DFT results

KCu2(SO4)2(OH)·H2O [Cm]
functional: r²SCAN
energy above the convex hull: 0.0 meV per atom
crystal binding energy relative to isolated atoms: 4.12 eV atom⁻¹
crystallographic density D_x: 3.42 g/cm³

Pd5InAl [P4/mmm]
functional: r²SCAN
formation enthalpy: -0.6 eV atom⁻¹

Cu4YP2 [P4_2/mnm], neutral P-on-Cu antisite, 28-atom cell
functional: GGA-PBEsol
electronic density of states near the Fermi level (within about 0.4 eV): 0.261 states/eV per atom

Ni4TiS4 [I-42m]
functional: HSE12
theoretical E_g: 0.0 eV

Ta2IrCo5 [Amm2]
functional: GGA-PBEsol
lowest optical-branch frequency at the BZ center (negative for an imaginary mode): 100.4 1/cm
electron-phonon interaction constant lambda: 0.203
electronic MFP λ_e (T = 300 K): 8.985 nm

SrMg2Si2 [I4/mmm]
functional: r²SCAN
average Bader charge of Sr: 1.37 e
average Bader charge of Mg: 1.51 e
average Bader charge of Si: -2.19 e

BiLa3Sc4O12 [P1], +2% biaxial strain in the (001) plane, other dimensions held
functional: r²SCAN
remark: doubtful: two programs disagree under PBEsol
E_strain: 9.563 meV per atom

PaTl3I2Br6 [C2/m]
functional: r2SCAN+rVV10
V/N: 40 Å3/atom

Sc2W3O12 (scandium tungstate) [Pbcn], (100)-oriented surface, O-terminated, with O and WO beneath
functional: r²SCAN
surface energy σ: 0.4 J m⁻²

Ag6TeO6 [R-3], (11-20) surface, 10.3 Å film
functional: HSE
theoretical E_g: 1.4 eV

PuInSc2O8 [Cmmm]
functional: r²SCAN
density-of-states mass of conduction electrons: 10 m_e
300 K effective density of conduction-band states N_C: 8.4e+20 cm^-3
ΔE to next CB (same spin): 0.05 eV
hole effective mass m_h*: 2.6 m_e
density of states effective mass of holes: 3.5 m_e
effective density of states for holes at T = 300 K: 1.6e+20 cm^-3

ordered Ba0.5Sr0.5Si2 [C222_1]
functional: r²SCAN
solar absorptance α_s (opaque): 50 %
daylight transmittance of a 10 nm film: 16 %
spectral width of the hyperbolic regime: 0.00 eV
absorptive part ε_2 of the interband dielectric function averaged from 800 to 2500 nm: 8.4

ordered ZnIn0.5Ga2.5 [Immm]
functional: r²SCAN
reflectance at 450 nm: 86 %
reflectance at 550 nm: 85 %
reflectance at 633 nm: 85 %
reflectance at 650 nm: 84 %

DyPSe3S [P-1], Br substitutional on Se, site 2i at 0.43 0.26 0.38
functional: r2SCAN+rVV10 with HSE06 band edges
300 K emission peak width (FWHM) for capture of a VBM hole by the 0 charge state: 0.44 eV

ZnPdRhHf [I-4m2]
functional: GGA-PBEsol
B_0: 188 GPa

CO2 (carbon dioxide) [P4_2/mnm], at 2 GPa
functional: G0W0+BSE
E_b^exc of the direct-exciton ground state: 4.507 eV
n_BSE(589 nm): 1.536
measured: CO2 (cubic) at ambient pressure: refractive index 1.4 (at 589 nm, solid CO2)

infinite-layer CuCaO2, Cd substitutional on Cu, 6.25% Cd
functional: MS-PBEl
electronic density of states near the Fermi level (within about 0.4 eV): 0.160 states/eV per atom

Au4Pd2Hf [C2/m]
functional: r²SCAN
remark: metallic, and in good metals electrons carry most of the heat
Pugh ratio (K/G): 3.41
longitudinal wave velocity: 3.75 km s⁻¹
transverse acoustic velocity: 1.72 km s⁻¹
mean acoustic wave velocity: 1.94 km s⁻¹
Debye temperature (Θ_D): 225 K
lower limit of lattice thermal conductivity: 0.61 W/m·K

BeCu2SiSe4 [I-42m], Al substitutional on Si
functional: r2SCAN with HSE06 band edges
ε(0/−1) − E_v: 0.08 eV
E_c − ε(0/−1): 1.62 eV

AgIn5Se8 [P-42m], Ni on In's site, site 1b at 0.5 0.5 0.5, in the growth that favours it most
functional: r2SCAN+rVV10 with HSE06 band edges
remark: further charges may be stable
E_f(q = -1, E_F = E_VBM): 1.45 eV
E_f(q = -2, E_F = E_VBM): 2.95 eV

Au3Ca2Si [Pmm2]
functional: r²SCAN
C11: 63.2 GPa
C12: 42.9 GPa
C13: 46.0 GPa
C22: 163 GPa
C23: 78.4 GPa
C33: 153 GPa

Er3Cu4Si4 [Immm]
functional: r²SCAN
electronic DOS at the Fermi energy: 0.20 per eV per atom

OsUTlO6 [Imma]
functional: r2SCAN shifted to the HSE06 gap
theoretical absorption onset relative to the band gap: 0.24 eV
direct optical absorption onset E_onset at 10 μm⁻¹: 2.15 eV
theoretical maximum power conversion efficiency of a 0.5 μm thick solar cell from direct absorption: 21.8 %

Ag2InAu2Sb [P-4m2]
functional: r²SCAN
crystallographic density D_x: 10.43 g/cm³
⟨d_NN⟩: 2.800 Å
lattice constant a: 4.442 Å
c: 6.829 Å
Ag-site bond length averaged over the 4 nearest neighbours: 2.801 Å

RhLaS3 [Pnma]
functional: r²SCAN
electron band mass: 0.82 m_e

ScZr2SnC [P4/mmm], 119Sn Mössbauer spectrum
functional: r²SCAN
δ_IS (Sn, rel. to CaSnO3 or SnO2): 1.54 mm/s
electric quadrupole splitting at the tin nucleus: 0.10 mm/s
electric field gradient V_zz at Sn: -1.20 ×10²¹ V/m²
Sn quadrupolar asymmetry parameter η_Q: 0.00

BaBe2P2O8 [P-3m1]
functional: r²SCAN
hole effective mass m_h* in the (001) plane: 1.1 m_e

2H-gold, +1% uniaxial strain along [11-20]
functional: HSE12s
remark: doubtful: the k-mesh, or the interpolation on it, may be too coarse
lowest optical-branch frequency at the BZ center (negative for an imaginary mode): 43.71 1/cm

GaAs (gallium monoarsenide) [P4_2/mnm]
functional: r2SCAN+rVV10 shifted to the HSE06 gap
long-wavelength limit of the optical refractive index n_∞: 3.16
high-frequency dielectric constant: 9.98
n(589 nm): 3.56
zero-frequency electronic birefringence Δn(0): 0.090
optical birefringence at 589 nm: 0.118
direct optical absorption onset E_onset at 1 μm⁻¹: 1.57 eV
measured: GaAs (F-43m): refractive index 3.43 (single crystal), electronic permittivity 10.9 (300 K)

NiHgAgF6 [C2/c]
functional: HSE
max. abs. magnetic moment per Ni atom (within atomic spheres): 1.73 Bohr magnetons
max. abs. magnetic moment per Ag atom (within atomic spheres): 0.61 Bohr magnetons

SnTi2 [P6_3/mmc]
functional: r²SCAN
remark: doubtful
electronic density of states near the Fermi level (within about 0.2 eV): 0.438 states/eV per atom

Ga4Ir2CoSc [R-3m]
functional: r²SCAN
Fermi-level density of states g(E_F) in the presence of SOC: 0.48 per eV per atom